## B20 MnSi (P213)
revTPSS results
total spin moment: 1.00 μB/formula unit

## Na4FeO3 (Pmmn)
r2SCAN meta-GGA results
total magnetic moment: 0.00 μB/formula unit

## CrInTe4 (P2/m)
DFT (PBEsol) results
magnetic moment: 0.00 μB per formula unit

## YAu8In (Pm)
DFT (PBE) results
net magnetic moment: 0.00 μB per formula unit

## Hg2CdTe2S (Cmc21)
r²SCAN+rVV10 results
net moment: 0.00 μB/formula unit

## Zr2FeBiTe2 (P-4m2)
PW91 results
remark: another spin order may be lower
magnetic moment: 2.00 μB/formula unit

## RbTlS (P3m1)
vdW-DF-cx results
net moment per formula unit: 0.00 μB

## Cu2VS2 (P-3m1)
r²SCAN+rVV10 results
magnetic moment: 0.00 μB per formula unit

## MnSn2 (I4/mcm)
r2SCAN meta-GGA results
magnetic moment: 0.00 μB per formula unit

## Cs2Cr2HCl5 (Cc)
r²SCAN+U+rVV10 results
net magnetic moment: 0.00 μB per formula unit

## YTi3N5 (Cmcm)
r2SCAN meta-GGA results
magnetic moment: 0.00 μB/formula unit

## Co2BeAl2 (I4/mmm)
DFT (PBE) results
total magnetic moment: 0.12 μB per formula unit

## Sn2O3 (R-3)
HSE06 hybrid DFT results
magnetic moment: 0.00 μB per formula unit

## RbSnBr2F (Cm)
HSE06 hybrid DFT results
net magnetic moment: 0.00 μB/formula unit

## TaMoN (P4/nmm)
r2SCAN meta-GGA results
net moment: 0.00 μB/formula unit

## Ag2BeGeS4 (I-4)
r2SCAN meta-GGA results
total moment μ_tot: 0.00 μB per formula unit